ordered Sc0.25In0.5Ga0.25N [C2/m, No. 12] by HSE → calculated VBM–CBM gap 1.94 eV
GaAlAsSb [Pmm2] by AK13 → calculated VBM–CBM gap 1.00 eV
LuZrSbO6 [P312] by r2SCAN+D3(BJ) → calculated VBM–CBM gap 3.84 eV
C31Si29 [Cm, No. 8] by DD-RSH-CAM → calculated VBM–CBM gap 3.11 eV
Fe2NiSi [F-43m, No. 216] by HSE → calculated VBM–CBM gap 0.00 eV
lithium strontium orthosilicate [P3_121, No. 152] by HSE → calculated VBM–CBM gap 6.47 eV
Nb12MoO33 [P1] by r²SCAN → calculated VBM–CBM gap 2.49 eV
C4H8AgBF4S2 [P-1, No. 2] by r2SCAN+rVV10 → calculated VBM–CBM gap 3.12 eV
Ba2MnO4 [I4/mmm] by HSE (remark: not the ground state; doubtful) → calculated VBM–CBM gap 0.40 eV
beta-tellurium monoiodide, isolated sheet, number of layers: 2 by vdW-DF3-opt1 → calculated VBM–CBM gap 0.89 eV [experiment: bulk TeI (β, C2/m): band gap = 0.78 eV (single crystal, thermal gap from conductivity, electrical conductivity vs temperature)]
carbon diselenide [Pbcn, No. 60], at p = 6 GPa by HISS → calculated VBM–CBM gap 1.60 eV
I2MgN2 [C2/m, No. 12] by HSE → calculated VBM–CBM gap 4.56 eV